{"compound": "wurtzite GaN", "system": "carbon-indium pair (C_Ga–In_Ga)", "method": "HSE06", "total magnetisation (charge state +2) [μB]": 1, "total magnetisation (charge state +1) [μB]": 0, "total magnetisation (charge state 0) [μB]": 1}
{"compound": "monoclinic ZrO2", "space_group": "P21/c", "system": "germanium-lanthanum pair (Ge_Zr–La_Zr)", "method": "HSE06", "total magnetisation (charge state +2) [μB]": 3, "total magnetisation (charge state 0) [μB]": 1, "total magnetisation (charge state -1) [μB]": 0, "total magnetisation (charge state -3) [μB]": 0}
{"compound": "4H-SiC", "system": "fluorine-nitrogen pair (F_C–N_i)", "method": "HSE06", "remark": "F_C–N_i can rearrange into a lower defect", "total magnetisation (charge state +1) [μB]": 1}